{"compound": "MoNbW", "space_group": "P3m1, no. 156", "system": "Ag_{Mo}, x_Ag = 25%", "method": "vdW-DF", "DOS near EF (about ±0.4 eV) [states/eV per atom]": 0.728}
{"compound": "BaNdO(BO3)", "space_group": "P-6m2", "method": "DFT (r2SCAN)", "high-frequency dielectric constant": 3.49, "frequency of the softest optical mode at the Brillouin-zone center [cm^-1]": 85, "highest phonon frequency at Γ with the non-analytical term correction [cm^-1]": 1365, "mean polar phonon frequency [cm^-1]": 96}
{"compound": "Sc2CI2", "space_group": "R-3m", "method": "optB86b-vdW", "ρ [g/cc]": 5.16, "formation energy with respect to competing phases [meV atom⁻¹]": 25}
{"compound": "AlReSi", "space_group": "Imm2, no. 44", "method": "r²SCAN+rVV10", "magnetization M [μB/atom]": 0.00}